Calculated properties

calcite-type MgCO₃ by GGA-PBEsol -> lowest zone-centre optic mode frequency (negative when imaginary) 213.3 cm-1, mean coefficient of linear thermal expansion at T = 300 K 10.90 10⁻⁶/K, Grüneisen coefficient at a temperature of 300 K 1.323, Cp(300 K) 76.50 J/(mol K), entropy at 298.15 K 65.50 J/(mol K); vs expt.: linear thermal expansion coefficient = 11 10⁻⁶/K (calcite type, mean, one-third of volume expansion), Grüneisen parameter = 1.35 (single crystal, 298 K, thermodynamic, with Hill average bulk modulus), heat capacity = 75.52 J/(mol K) (298 K), standard entropy = 65.7 J/(mol K) (magnesite, 298.15 K)
Na4Ag3Br8 (space group C2/m) by r2SCAN+rVV10 -> E above hull 31 meV atom⁻¹, cohesive energy (E_coh) 2.84 eV atom⁻¹, electronic DOS g(EF) 0.43 per eV per atom, band-structure Sommerfeld coefficient γ_band 15.2 mJ/(mol K²), theoretical density 4.66 g/cm3
GaCr4Se8 (space group F-43m) by r2SCAN meta-GGA -> CV,m at 50 K 92 J/(mol K), CV,m at 100 K 204 J/(mol K), CV,m at 200 K 283 J/(mol K), CV,m at 298 K 306 J/(mol K), CV,m at 600 K 320 J/(mol K), CV,m at 1000 K 322 J/(mol K)
Mn₂ThSi₂ (space group I4/mmm, #139) by r2SCAN meta-GGA -> E above hull 0.0 meV atom⁻¹, cohesive energy (E_coh) 4.98 eV atom⁻¹, electronic DOS g(EF) 0.36 per eV per atom, band-structure Sommerfeld coefficient γ_band 4.25 mJ/(mol K²), theoretical density 7.49 g/cm3, ΔEf with SOC -0.640 eV atom⁻¹
Pt₃NaO₆ (space group Cmmm, #65) by r2SCAN meta-GGA -> E above hull 0.0 meV atom⁻¹, cohesive energy (E_coh) 4.38 eV atom⁻¹, electronic DOS g(EF) 0.16 per eV per atom, band-structure Sommerfeld coefficient γ_band 3.7 mJ/(mol K²), theoretical density 10.12 g/cm3, ΔEf with SOC -0.880 eV atom⁻¹
Ga₄PdRhSc₂ (space group Amm2, #38) by r2SCAN meta-GGA -> E above hull 12 meV atom⁻¹, cohesive energy (E_coh) 4.42 eV atom⁻¹, electronic DOS g(EF) 0.51 per eV per atom, band-structure Sommerfeld coefficient γ_band 9.52 mJ/(mol K²), theoretical density 7.21 g/cm3
Co₃CuLiO₈ (space group C2/m, #12) by r2SCAN+U -> electronic DOS g(EF) 0.07 per eV per atom, band-structure Sommerfeld coefficient γ_band 2.2 mJ/(mol K²), theoretical density 4.71 g/cm3
SnTi₂ScC (space group P4/mmm, #123) by r2SCAN meta-GGA -> E above hull 84 meV atom⁻¹, cohesive energy (E_coh) 5.56 eV atom⁻¹, electronic DOS g(EF) 0.60 per eV per atom, band-structure Sommerfeld coefficient γ_band 7.10 mJ/(mol K²), theoretical density 5.53 g/cm3, ΔEf with SOC -0.706 eV atom⁻¹
In₈AuNi₃ (space group Pm3̄m, #221) by r2SCAN meta-GGA -> mean coefficient of linear thermal expansion at T = 300 K 15.20 10⁻⁶/K, Grüneisen coefficient at a temperature of 300 K 2.001, Cp(300 K) 301.6 J/(mol K), entropy at 298.15 K 494.3 J/(mol K)
(101) AlCr₄V surface (space group P4/mmm, #123), 5.5 Å film by PBEsol+DMFT -> Sommerfeld coefficient γ 18.330 mJ/(mol K²)
RuMn₃Ti₄ (space group P4/mmm, #123) by r2SCAN meta-GGA -> E above hull 0.0 meV atom⁻¹, cohesive energy (E_coh) 4.65 eV atom⁻¹, electronic DOS g(EF) 0.67 per eV per atom, band-structure Sommerfeld coefficient γ_band 12.56 mJ/(mol K²), theoretical density 6.79 g/cm3
ordered Ba₀.₅Sr₀.₅Cu (space group P3̄m1, #164) by r2SCAN+rVV10 -> E above hull 8 meV atom⁻¹, cohesive energy (E_coh) 3.14 eV atom⁻¹, electronic DOS g(EF) 0.58 per eV per atom, band-structure Sommerfeld coefficient γ_band 2.72 mJ/(mol K²), theoretical density 4.48 g/cm3